First-principles data

r2SCAN+rVV10 run on Tl2ZrBr5F [I4mm] finished: conventional cell volume = 542.2 Å³, number of atoms in the cell = 18
PBE run on α-magnesium bismuthide [P-3m1, no. 164] finished: unit-cell volume = 142.8 Å³, number of formula units Z = 1, volume per atom = 28.56 Å³
r2SCAN+rVV10 run on SrBiGeOHSe3 [C2/m, no. 12] finished: conventional cell volume = 2202 Å³, number of formula units Z = 12
MS0 run on Sn2CdZnLa3 [Imm2, no. 44] finished: unit cell volume (Z = 2) = 408.8 Å³